First-principles data

## ScMgIrZn (F4̄3m), recoil-free γ-ray resonance absorption by iridium-193
r2SCAN meta-GGA results
Ir Mössbauer isomer shift with respect to iridium metal: 1.49 mm/s
ΔEQ(Ir): 0.00 mm/s

## BaSr₂F₈ (Immm)
r2SCAN meta-GGA results
DOS at the Fermi level: 0.63 per eV per atom

## MgMnRhPt, film with its surfaces parallel to the (110) planes, about 9 Å thick
HISS results
calculated band gap: 0.00 eV

## Pr₄NS₃Cl₃ (P6₃mc)
r2SCAN meta-GGA results
root mean square atomic displacement (Cl, ∥ c, 298 K): 0.134 angstrom
rms displacement of Cl perpendicular to c at 298 K: 0.129 angstrom

## C8H10Cl2O4Pb2 (P21/c)
r²SCAN+rVV10 results
bulk modulus: 26 GPa

## Cu₂ZnGeSTe₃ (Cm), -2.4% biaxial strain in the (001) plane
MACE-MPA-0 (machine-learned potential) results
cell volume per atom: 25.3 Å³/atom

## Sr4Fe4O11 (Cmmm)
r²SCAN+U results
remark: without LO-TO splitting
maximum zone-center phonon frequency (no LO-TO splitting): 693 cm^-1

## SrPd₉Al₂ (I4₁/amd)
r2SCAN meta-GGA results
Sr-site Vzz: -0.69 ×10²¹ V/m²
ηQ(Sr): 0.00
absolute value of eQV_zz/h at the strontium nucleus: 5.07 MHz
highest pure quadrupole resonance frequency of strontium: 0.846 MHz
Al-site Vzz: 1.79 ×10²¹ V/m²
ηQ(Al): 0.22

## BaTi(PO4)2 (C2/m)
r²SCAN+U results
magnetic moment per atom: 0.00 μB per atom

## CsPtO₂ (Cmcm)
r²SCAN+rVV10 results
calculated minimum direct band gap: 0.63 eV
calculated Eg (with SOC): 0.55 eV

## BaYAuSe₃ (C2/m)
HSE06 hybrid DFT results
calculated band gap: 2.50 eV

## Ag24Mg7InF48 (P-1)
r2SCAN meta-GGA results
cell volume per atom: 13.4 Å³/atom

## HoFe6Sn6 (Immm)
r2SCAN meta-GGA results
nearest-neighbour bond length d(Fe–Sn): 2.69 angstrom
nearest-neighbour bond length d(Ho–Sn): 3.00 angstrom

## (110) NbMo₂Pt surface (Ama2), 10.2 Å film
GGA-PBEsol results
E_surf: 2.84 J/m²

## SrBi2Nb2O9 (Cmc21)
r2SCAN meta-GGA results
convex hull distance ΔE_hull: 0.0 meV atom⁻¹
cohesive energy Ec: 5.69 eV/atom
density ρ: 7.13 g cm⁻³
formation energy with SOC: -2.429 eV/atom
measured: density 7.275 g/cm³ (from XRD lattice parameters)

## Sn₄As₃S (Cmmm), neutral Sn_{As} defect (site 1 of 2), 32-atom cell
r2SCAN meta-GGA results
DOS within ~0.4 eV of EF: 0.396 states/eV per atom

## MgV₄O₉ (P4/n)
r²SCAN+U results
hydrostatic pressure coefficient of the energy gap: -14.9 meV/GPa
calculated band-gap deformation potential dE_g/d ln V: 1.11 eV
calculated hydrostatic deformation potential of the lowest direct gap (dE/d ln V): 1.01 eV
logarithmic volume derivative of the magnetic moment: 0.19
bulk modulus of elasticity: 74.9 GPa

## Li₂LaLuPd₂Sn₂ (P4̄m2)
r2SCAN meta-GGA results
cell volume per atom: 19.7 Å³/atom

## SrCaPd₅Ge₂ (P4/mmm)
r2SCAN meta-GGA results
average interband ε₂ between 800 and 2500 nm: 31

## Mn₅Pt₆Ga (Immm)
r2SCAN meta-GGA results
E_f: -0.73 eV/atom

## AgBiS2 (R-3m)
r²SCAN+rVV10 results
convex hull distance ΔE_hull: 101 meV atom⁻¹
cohesive energy Ec: 3.20 eV/atom
density ρ: 5.65 g cm⁻³
formation energy with SOC: -0.141 eV/atom
measured: AgBiS2 (matildite, P-3m1): density 6.9 g/cm³ (specific gravity of mineral); AgBiS2 (phase not stated): formation enthalpy -118.6 kJ/mol, or -0.3073 eV/atom (298 K, EMF)

## CaLaAg₂As₂ (P3̄m1)
optB88-vdW results
DOS within ~0.2 eV of EF: 0.407 states/eV per atom

## Cs2Na(CO3)2 (R-3m)
r2SCAN meta-GGA results
absorption cross section per unit volume of a small sphere in water from 400 to 700 nm: 2.1 μm²/μm³
absorption cross section per unit volume of a small sphere in water from 700 to 1350 nm: 4.7 μm²/μm³

## CoGa2Al6 (P-62m)
HSE06 hybrid DFT results
E_f: -0.12 eV/atom

## LaCoSeO₆ (P312)
r²SCAN+U results
maximum thickness-shear-mode (TSM) coupling coefficient k²: 1.1 %
maximum effective transverse piezoelectric coefficient e31,f: 0.47 C/m²
maximum energy harvesting figure of merit: 1.7 GPa

## BaCu2SnS3Se (P1)
PBEsol+D3(BJ) results
remark: doubtful: it includes the strain energy of another functional's geometry
E_f: -0.80 eV/atom

## Sc₂MnB₆ (Pbam)
r2SCAN meta-GGA results
magnetic moment per atom: 0.00 μB per atom

## ZrAg4 (I4/m)
r2SCAN meta-GGA results
Zr-site Vzz: -4.71 ×10²¹ V/m²
ηQ(Zr): 0.00
absolute value of eQV_zz/h at the zirconium nucleus: 20.1 MHz
highest pure quadrupole resonance frequency of zirconium: 6.02 MHz
Ag-site Vzz: -3.39 ×10²¹ V/m²
ηQ(Ag): 0.03

## BaSbSe₂F (P1̄), at 300 K
r²SCAN+rVV10 results
cubic anharmonic force as a percentage of the harmonic force at classical thermal displacements: 23
four-phonon scattering as a percentage of all scattering of heat-carrying phonons: 16
percentage of lattice thermal conductivity from wave-like tunnelling: 13

## LaInO₃(001)/RuSb₂(010)
r²SCAN+rVV10 with HSE06 band edges results
VBO (LaInO₃ relative to RuSb₂): -1.89 eV
CBO (LaInO₃ relative to RuSb₂): 1.93 eV

## MgBeTe2 (I-42d), (102) surface, slab: large
the study of adsorption in HSE06 (starting from r²SCAN+rVV10's structures) results
E_ads of CO (HSE06): -0.64 eV

## AmAt₂·2H₂O (C2/c)
r2SCAN meta-GGA results
nearest-neighbour bond length d(O–H): 0.98 angstrom
nearest-neighbour bond length d(H–At): 2.72 angstrom
nearest-neighbour bond length d(Am–O): 2.73 angstrom